cubic Sn7Mn8La21C12 (Fm-3m) by r²SCAN → formation energy -0.53 eV per atom
monoclinic Mn7As3 (C2/m) by r²SCAN+rVV10 → net magnetic moment 0.26 μB per atom
orthorhombic Cu2GeSeS2 (Imm2) by r²SCAN → mean on site force constant (Cu) 66 N/m, mean on site force constant (Ge) 198 N/m, mean on site force constant (Se) 123 N/m, mean on site force constant (S) 159 N/m
orthorhombic ScTe2 (Immm) by r²SCAN → resistivity at 300 K (a) 100 μΩ cm, resistivity at 300 K (b) 16 μΩ cm, resistivity at 300 K (c) 550 μΩ cm
orthorhombic Ga3La3Ge (Imm2) by r²SCAN → electrons per atom (filled shells, La 5d) 2.1, band centre from the Fermi level (filled shells, La 5d) -1.56 eV, electrons per atom (filled shells, La 4f) 0.1, band centre from the Fermi level (filled shells, La 4f) -1.28 eV, electrons per atom (filled shells, Ga 4s) 1.1, band centre from the Fermi level (filled shells, Ga 4s) -6.12 eV
monoclinic C9H13ClN2O6 (P2_1) by r²SCAN+rVV10 → mean electron effective mass 7.90 electron masses
BaGa2Se4 (Cccm), Ga on Se's site, site 8k at 0.25 0.25 0.16 by r²SCAN+rVV10 with HSE06 band edges (remark: further charges may be stable) → unpaired electrons (charge +3) 0.00, unpaired electrons (charge +2) 1, unpaired electrons (charge +1) 0.00, unpaired electrons (charge 0) 1, unpaired electrons (charge -1) 0.00
Zr2TiNbN4 (P-6m2), neutral N vacancy (7-fold site), 72-atom cell by PBEsol → density of states within about 0.4 eV of the Fermi level 0.356 states/eV per atom
4H-SiC, (C_{i}–Ge_{Si}) defect complex by HSE06 → transition level above valence band (-1/-2) 2.84 eV, transition level below conduction band (-1/-2) 0.30 eV
monoclinic HfO2, (W_{Hf}–Si_{Hf}) defect complex by PBE0 (remark: some electrons of Si_Hf–W_Hf(-3) may be the host's own) → transition level above valence band (-2/-3) 5.90 eV, transition level above valence band (-3/-4) 6.05 eV
LaRh3Ga2 (P6/mmm), neutral C interstitial, 36-atom cell, from the pure elements by r²SCAN → formation energy 1.69 eV
trigonal Zn2Ni3Zr (P-3m1) by r²SCAN → magnetisation 0.013 T, spin polarisation at Fermi level 2 %